Calculated properties

Compound	Space group	Case	Functional	Remark	Result
cubic Ba2YbSbO6	Fm-3m, No. 225	-	r²SCAN	-	site moments (Yb) 0.94 μB
tetragonal Co3Al2Si	P4/mmm, No. 123	-	r²SCAN	-	unscreened plasma energy of free electrons 4.93 eV; least unscreened plasma energy over polarisations 4.61 eV; sunlight absorbed by an opaque piece 49 %; daylight through a 10 nm film 35 %; mean interband ε2 from 800 to 2500 nm 14
15R-ZnS	R3m, No. 160	Zn on the S site (Zn_S), on the 3a site, fractional coordinates 0, 0, 0.32	HSE	further charges may be stable	transition level above valence band (-1/-2) 3.33 eV; transition level below conduction band (-1/-2) 0.10 eV
tetragonal Cu2GaAlTe4	I-4, No. 82	electron carriers	r2SCAN+SOC	The undoped crystal's own electrons and holes change the coefficient by 10 μV/K or more up to 10¹⁸ per cm³ at 900 K, and the second set's often at heavier doping and lower temperature too. Those values hang on the gap, and on giving electrons and holes the same relaxation time. r2SCAN usually makes a gap too narrow. HSE06 gives these bands a gap of 1.39 eV	Seebeck coefficient at 900 K (doping 1e+18 per cm³) -493 μV/K; Seebeck coefficient at 900 K (doping 1e+19 per cm³) -396 μV/K; Seebeck coefficient at 900 K (doping 1e+20 per cm³) -220 μV/K; Seebeck coefficient at 900 K (doping 1e+21 per cm³) -92 μV/K
monoclinic BaCo3O6	C2/m, No. 12	-	r2SCAN+U and PBEsol+U	-	highest polar longitudinal frequency 677 cm-1
tetragonal AgIn3P2Te2	P-4m2, No. 115	Ag on the In site (Ag_In), 1d site at (0, 0, 0.5)	HSE	further charges may be stable	transition level above valence band (0/-1) 0.05 eV; transition level below conduction band (0/-1) 0.68 eV; transition level above valence band (-1/-2) 0.20 eV; transition level below conduction band (-1/-2) 0.52 eV
rhombohedral Eu6SeO12	R-3, No. 148	-	r²SCAN	-	energy above hull 1 meV/atom; cohesive energy 5.30 eV/atom; density 7.39 g/cm³
orthorhombic AgTiSnS4	Imma, No. 74	-	r²SCAN	has imaginary modes; without LO-TO splitting	highest zone-center phonon 356 cm-1
orthorhombic MgHg2Se3	Imm2, No. 44	-	HSE06+SOC	-	undoped Seebeck coefficient (600 K) -567 μV/K; undoped Seebeck coefficient (900 K) -372 μV/K
trigonal CaAgGa2Al2	P-3m1, No. 164	-	r²SCAN	-	formation energy -0.22 eV/atom
Sr2FeGaO5	Cmc21	-	r2SCAN+U shifted to the HSE06 gap	-	onset of direct absorption at 1 per μm 3.72 eV; theoretical onset above band gap 0.10 eV; onset of direct absorption at 10 per μm 3.97 eV; direct absorption at 589 nm 0.00 per μm; efficiency of an ideal solar cell 0.5 μm thick by direct absorption 0.6 %
Ba5Mg4Ga	P4/mmm	-	r²SCAN	-	colour CIELAB (L*) 79; colour CIELAB (a*) -3; colour CIELAB (b*) 3; colour CIELAB (C*) 4
α-CF4	C2/c	-	DFT-LDA	-	theoretical smallest direct gap 11.04 eV
Ga(IO3)3	P63	F on O's site, site 6c at 0.05 0.22 0.89	r2SCAN with HSE06 band edges	-	transition level above valence band (+1/-1) 2.75 eV; transition level below conduction band (+1/-1) 2.15 eV
1L MoTe2 supported on Ni(100)	-	-	r2SCAN+rVV10	-	unrelaxed work of separation 1.55 J/m²; spacing 2.29 Å; work function of the contact 5.05 eV; change of vacuum level on adding the sheet -0.740 eV
fluorite CaF2	-	p-type carriers	HSE06+SOC	-	Seebeck coefficient at 600 K (doping 1e+18 per cm³) 847 μV/K; Seebeck coefficient at 600 K (doping 1e+19 per cm³) 649 μV/K; Seebeck coefficient at 600 K (doping 1e+20 per cm³) 452 μV/K; Seebeck coefficient at 600 K (doping 1e+21 per cm³) 259 μV/K